First-principles data

r2SCAN gives CsAuS2 [P4/mbm] a volume of the unit cell (Z = 2) of 236.6 Å³.